cassiterite (tin(IV) oxide), substitutional B on the O site
functional: r2SCAN with HSE06 band edges
remark: further charges may be stable
unpaired electrons (charge +3): 0.00
unpaired electrons (charge +2): 1

MgCoBO4 (Pnma, orthorhombic), substitutional Si on the B site
functional: r2SCAN with HSE06 band edges
unpaired electrons (charge +1): 0.00
unpaired electrons (charge 0): 1

Sr3AlAs3 (Cmce), Sr vacancy, site 8f at 0 0.17 0.15
functional: r2SCAN+rVV10 with HSE06 band edges
remark: further charges may be stable
unpaired electrons (charge -1): 1
unpaired electrons (charge -2): 0.00

yttrium copper oxide Y3CuO6 (P-1, triclinic), Cu antisite on the Y site, crystallographic site 2i, (x, y, z) = (0.39, 0.47, 0.73)
functional: r2SCAN with HSE06 band edges
remark: further charges may be stable
unpaired electrons (charge 0): 0.00
unpaired electrons (charge -1): 1

B-Ta2O5 (C2/c), Rh on Ta's site
functional: r2SCAN with HSE06 band edges
unpaired electrons (charge -2): 0.00
unpaired electrons (charge -3): 1

β-Si3N4 (P63/m), Ti on Si's site
functional: r2SCAN with HSE06 band edges
unpaired electrons (charge 0): 0.00
unpaired electrons (charge -1): 1
unpaired electrons (charge -2): 0.00

magnesium orthotellurate (Mg3TeO6) (R3, rhombohedral), Te self-interstitial
functional: r2SCAN with HSE06 band edges
remark: further charges may be stable
unpaired electrons (charge +4): 0.00
unpaired electrons (charge +3): 1
unpaired electrons (charge +2): 0.00

trirutile-type magnesium bismuthate, vacancy on the Mg sublattice
functional: r2SCAN with HSE06 band edges
remark: further charges may be stable
unpaired electrons (charge +2): 2
unpaired electrons (charge +1): 1

potassium scandium fluoride KSc2F7 (Cmmm, orthorhombic), vacancy on the K sublattice
functional: r2SCAN with HSE06 band edges
remark: further charges may be stable
unpaired electrons (charge 0): 1
unpaired electrons (charge -1): 0.00

Mg2SiSe4 (Pnma), Se vacancy, site 8d at 0.17 0.52 0.25
functional: r2SCAN with HSE06 band edges
remark: further charges may be stable
unpaired electrons (charge +2): 0.00
unpaired electrons (charge +1): 1
unpaired electrons (charge 0): 0.00

SiSeS (P21/c), P on Si's site
functional: r2SCAN+rVV10 with HSE06 band edges
unpaired electrons (charge +1): 0.00
unpaired electrons (charge 0): 1
unpaired electrons (charge -1): 0.00

cubic hafnium tungstate, substitutional Nb on the W site, position 4a, x/a = 0.85, y/b = 0.85, z/c = 0.85
functional: r2SCAN with HSE06 band edges
remark: further charges may be stable
unpaired electrons (charge 0): 1
unpaired electrons (charge -1): 0.00

Mg2SnGeP4 (I-4), Sb on Ge's site
functional: r2SCAN with HSE06 band edges
unpaired electrons (charge +1): 0.00
unpaired electrons (charge 0): 1
unpaired electrons (charge -1): 0.00

wurtzite aluminium nitride, substitutional Hf on the Al site
functional: r2SCAN with HSE06 band edges
remark: further charges may be stable
unpaired electrons (charge +1): 0.00
unpaired electrons (charge 0): 1

stannite CZGeS (I-42m, tetragonal), Zn antisite on the Ge site
functional: r2SCAN with HSE06 band edges
remark: further charges may be stable
unpaired electrons (charge -1): 1
unpaired electrons (charge -2): 0.00

barium strontium tungsten oxide Ba2SrWO6 (C2/m, monoclinic), H at an interstitial site
functional: r2SCAN with HSE06 band edges
unpaired electrons (charge +1): 0.00
unpaired electrons (charge 0): 1
unpaired electrons (charge -1): 0.00

Ga2AlN3 (Imm2), N on Ga's site
functional: r2SCAN with HSE06 band edges
unpaired electrons (charge +2): 0.00
unpaired electrons (charge +1): 1
unpaired electrons (charge 0): 0.00
unpaired electrons (charge -1): 1
unpaired electrons (charge -2): 0.00

Mg4HgS5 (R3m), Co on Mg's site, site 3a at 0 0 0
functional: r2SCAN with HSE06 band edges
unpaired electrons (charge +1): 4
unpaired electrons (charge 0): 3

wurtzite-derived Mg2SbN3 (Cmc21), interstitial N
functional: r2SCAN with HSE06 band edges
remark: further charges may be stable
unpaired electrons (charge +3): 0.00
unpaired electrons (charge +2): 1
unpaired electrons (charge 0): 1
unpaired electrons (charge -1): 0.00

barium zinc oxide BaZn2O3 (Immm, orthorhombic), Zn self-interstitial
functional: r2SCAN with HSE06 band edges
unpaired electrons (charge +2): 0.00
unpaired electrons (charge +1): 1
unpaired electrons (charge 0): 0.00

AgIn5S8 (F-43m), N on S's site, site 16e at 0.38 0.38 0.38
functional: r2SCAN with HSE06 band edges
unpaired electrons (charge +3): 2
unpaired electrons (charge +2): 1
unpaired electrons (charge +1): 0.00
unpaired electrons (charge -1): 0.00

Sr(NO3)2 (Pa-3), interstitial O
functional: r2SCAN with HSE06 band edges
unpaired electrons (charge +1): 1
unpaired electrons (charge 0): 0.00
unpaired electrons (charge -1): 1
unpaired electrons (charge -2): 0.00

zinc tungsten nitride Zn3WN4 (Pmn21, orthorhombic), substitutional Al on the Zn site, Wyckoff position 4b at (0.25, 0.33, 0.5)
functional: r2SCAN with HSE06 band edges
remark: further charges may be stable
unpaired electrons (charge +1): 0.00
unpaired electrons (charge 0): 1

Ru3Al2Si3 (P-1), Ti on Al's site, site 2i at 0.42 0.67 0.06
functional: r2SCAN with HSE06 band edges
remark: further charges may be stable
unpaired electrons (charge +1): 0.00
unpaired electrons (charge 0): 1